Calculated properties

MgHgSe2 in I-42d was studied in G₀W₀@HSE06, where its smallest direct quasiparticle gap from G0W0 on top of HSE06 equals 2.22 eV and its G0W0 offset of the lowest direct gap above the band gap (HSE06 starting point) equals 0.00 eV.